Computed values

HSE06+SOC gives the InP/AlP1−xSbx (x = 0.5625) heterojunction (substrate: InP(001)) a band offset VBM(first layer) − VBM(second layer) of -0.401 eV, a calculated band gap of the first layer of 1.38 eV and a calculated band gap of the second layer of 1.37 eV.

HSE06+SOC gives Al0.0625Ga0.9375N/Al0.75Ga0.25N on Al0.5625Ga0.4375N(0001) (remark: this method failed a lab check: barrier for holes) a band offset VBM(first layer) − VBM(second layer) of 0.547 eV.

a dielectric-dependent hybrid+SOC gives Sr0.5Ca0.5HfO3/PbTiO3 on PrScO3(001) a band offset VBM(first layer) − VBM(second layer) of -1.568 eV, a calculated band gap of the first layer of 6.491 eV and a calculated band gap of the second layer of 2.304 eV.

a dielectric-dependent hybrid+SOC gives the β-Al0.25In0.25Ga1.5O3/β-AlInxGa1−xO3 (x = 0.25) heterojunction (substrate: β-Ga2O3(010)) (remark: this method failed a lab check: barrier for holes) a band offset VBM(first layer) − VBM(second layer) of 0.0948 eV.

a dielectric-dependent hybrid+SOC gives the BaxPb1−xSnO3 (x = 0.5)/NaTaO3 heterojunction (substrate: KTa0.75Nb0.25O3(001)) a band offset VBM(first layer) − VBM(second layer) of 0.297 eV, a calculated band gap of the first layer of 3.16 eV and a calculated band gap of the second layer of 4.06 eV.

HSE06+SOC gives the AlxGa1−xN (x = 0.1875)/AlN heterojunction (substrate: AlN(0001)) (remark: this method failed a lab check: barrier for holes) a band offset VBM(first layer) − VBM(second layer) of 0.724 eV.

a dielectric-dependent hybrid+SOC gives β-Al1.25In0.5Ga0.25O3/β-Ga2O3 on β-Al1.25In0.5Ga0.25O3(−201) (remark: this method failed a lab check: barrier for holes) a band offset VBM(first layer) − VBM(second layer) of 0.054 eV.

a dielectric-dependent hybrid+SOC gives the KTaO3/LaxBi1−xScO3 (x = 0.5) heterojunction (substrate: La0.5Bi0.5ScO3(001)) a band offset VBM(first layer) − VBM(second layer) of -0.813 eV, a calculated band gap of the first layer of 3.669 eV and a calculated band gap of the second layer of 3.841 eV.

HSE06+SOC gives the AlxGa1−xN (x = 0.125)/AlxGa1−xN (x = 0.5625) heterojunction (substrate: Al0.125Ga0.875N(0001)) (remark: this method failed a lab check: barrier for holes) a band offset VBM(first layer) − VBM(second layer) of 0.277 eV.

a dielectric-dependent hybrid+SOC predicts that the PbHfO3/LaxY1−xInO3 (x = 0.5) heterojunction (substrate: La0.5Y0.5InO3(001)) has a band offset VBM(first layer) − VBM(second layer) of 0.614 eV, a calculated band gap of the first layer of 3.540 eV and a calculated band gap of the second layer of 4.759 eV.

a dielectric-dependent hybrid+SOC gives the PbSnO3/SrHfxTi1−xO3 (x = 0.75) heterojunction (substrate: PbSnO3(001)) a band offset VBM(first layer) − VBM(second layer) of 0.868 eV, a calculated band gap of the first layer of 3.003 eV and a calculated band gap of the second layer of 4.819 eV.

a dielectric-dependent hybrid+SOC gives the AgTaO3/CaHfO3 heterojunction (substrate: SrTiO3(001)) a band offset VBM(first layer) − VBM(second layer) of 0.887 eV, a calculated band gap of the first layer of 3.285 eV and a calculated band gap of the second layer of 6.712 eV.

HSE06+SOC predicts that the ZnO/MgxZn1−xO (x = 0.25) heterojunction (substrate: Mg0.125Zn0.875O(10−10)) (remark: this method failed a lab check: barrier for holes) has a band offset VBM(first layer) − VBM(second layer) of 0.234 eV.

a dielectric-dependent hybrid+SOC predicts that SrSnO3/AgTaO3 on AgTaO3(001) has a band offset VBM(first layer) − VBM(second layer) of -1.23 eV, a calculated band gap of the first layer of 4.67 eV and a calculated band gap of the second layer of 3.32 eV.

HSE06+SOC predicts that In0.4375Al0.5625As/AlAs0.5P0.5 on GaAs(110) has a band offset VBM(first layer) − VBM(second layer) of 0.652 eV, a calculated band gap of the first layer of 1.372 eV and a calculated band gap of the second layer of 1.999 eV.

a dielectric-dependent hybrid+SOC predicts that β-Al0.5Ga1.5O3/β-Al1.5Ga0.5O3 on β-Al1.5Ga0.5O3(−201) (remark: this method failed a lab check: barrier for holes) has a band offset VBM(first layer) − VBM(second layer) of 0.337 eV.